Calculations on GaAlPd2Mg6 (space group Pmm2) with rev-vdW-DF2 (remark: doubtful: it includes the strain energy of another functional's geometry) yield a ΔH_mix relative to Mg3PdGa (Pmmn) and Mg3PdAl (Pmmn) of 0.342 meV atom⁻¹.